Computed values

At the PET-OMat-S (machine-learned potential) level, Y6ScInN8 (P2/m) shows a cell volume (16 atoms) of 225.8 Å³.

According to GGA-PBEsol, alpha-sodium metaaluminate (R-3m) has a cell volume (hexagonal axes, 12 atoms) of 113.7 Å³ and a volume per atom of 9.475 Å³.

According to GGA-PBEsol, BaSrCaReS6 (I-4) has a cell volume (Z = 2) of 465.5 Å³.

According to GGA-PBEsol, Zn2SeTe (P-4m2) has a cell volume (4 atoms) of 100.3 Å³.

According to PBE+D3(BJ), NbMoSe4 (Cm) has a cell volume of 240.3 Å³ and a number of formula units Z of 2.

At the r2SCAN+rVV10 level, Ca8Sb5S (I-4) shows a cell volume of 808.4 Å³ and a number of formula units Z of 2.

At the r²SCAN level, Ti6FeCo5 (Cmmm) shows a cell volume of 319.4 Å³ and a number of atoms in the cell of 24.

At the r2SCAN+rVV10 level, Rh(CO2)(CO3) (P-1) shows a cell volume of 837.1 Å³ and a number of atoms in the cell of 64.

At the r²SCAN level, La2MnNbO6 (P21/c) shows a cell volume of 265.6 Å³, a number of formula units Z of 2 and a volume per atom of 13.28 Å³.

At the MACE-MPA-0 (machine-learned potential) level, Hf5CN4 (R-3m) shows a cell volume (hexagonal axes, 30 atoms) of 353.8 Å³.

At the r²SCAN level, Pt8Zn2Al (C2/m) shows a cell volume (Z = 2) of 325.8 Å³.

According to r²SCAN, HfS (P63/mmc) has a cell volume of 67.82 Å³, a number of formula units Z of 2 and a volume per atom of 16.95 Å³.

According to PET-OMat-S (machine-learned potential), CrNbHfN3 (P3m1) (remark: not the ground state) has a cell volume (6 atoms) of 63.05 Å³.

According to r²SCAN, GeTiO3 (P4mm) has a cell volume of 62.99 Å³, a number of formula units Z of 1 and a volume per atom of 12.60 Å³.

At the PBE+D3(BJ) level, SeO3 (C2/m) shows a cell volume (Z = 4) of 194.1 Å³ and a volume per atom of 12.13 Å³.

At the r2SCAN+rVV10 level, Sc5GaTe4 (I4/m) shows a cell volume (Z = 2) of 491.0 Å³.